Compound, Space group, Method, Remark, Result
orthorhombic MnNa2Cl4, Pbam, GGA-PBE, -, magnetic moment 0.00 μB per formula unit
trigonal K5CsTe3, P3m1, r2SCAN+rVV10, -, total magnetic moment 0.00 μB per formula unit
monoclinic Ir2W, P2_1/m, r²SCAN, -, magnetic moment 0.00 μB per formula unit
ThFe3Ni2, P6/mmm, r²SCAN, -, magnetic moment per formula unit 8.08 μB
YMgAlB6, Pmma, r²SCAN, -, net magnetic moment per formula unit 0.00 μB
triclinic C22H32CuF2N4O6, P-1, r2SCAN+rVV10, -, total spin moment 1.00 μB per formula unit
cubic InFe2Ge, Fm-3m, WC, not the ground state, magnetic moment 2.90 μB per formula unit
cubic InHfCo2, Fm-3m, r²SCAN, -, total magnetic moment per formula unit 0.00 μB
tetragonal GaMnCu2Se4, I-4, GGA-PBEsol, -, total spin moment 4.0 μB/formula unit
rhombohedral La2Tl3Br12Cl3, R32, r2SCAN+rVV10, -, total spin moment 0.00 μB per formula unit
ZrWO4, P2/c, r2SCAN+rVV10, -, magnetic moment 0.00 μB/formula unit
cubic CoScH3, Pm-3m, r²SCAN, -, total magnetic moment 0.00 μB per formula unit
monoclinic MgSi16O32, P2/m, r²SCAN, -, net magnetic moment per formula unit 0.00 μB
MnN, Fm-3m, r²SCAN, not the ground state, total spin moment 3.34 μB per formula unit
orthorhombic VK2O3F, Pnma, r²SCAN, -, total magnetic moment 0.00 μB per formula unit
monoclinic CdP8Te, P2, r²SCAN, -, magnetic moment 0.00 μB per formula unit
In2BiP, I-42d, r2SCAN+rVV10, -, magnetic moment per formula unit 0.00 μB
orthorhombic VMoW2O8, Cmmm, r²SCAN, doubtful; another spin order may be lower, total spin moment 5.00 μB per formula unit
orthorhombic Pt2Rh2Gd, Fddd, PBE+U, another spin order may be lower, net magnetic moment 6.99 μB/formula unit
orthorhombic PtRhTa, Pnma, r²SCAN, -, total spin moment 0.00 μB per formula unit
cubic GaRuBa2O6, Fm-3m, rSCAN, not the ground state, total magnetic moment 3.0 μB per formula unit
AuFeIBr3, P1, HSE06+D3, -, net moment 0.00 μB/formula unit
RbBa3(N3)Te3, P21/m, r²SCAN, -, total spin moment 0.00 μB/formula unit
orthorhombic Ga9Ir3Tm2, Cmcm, r²SCAN, 4f moments left out, total spin moment 0.00 μB per formula unit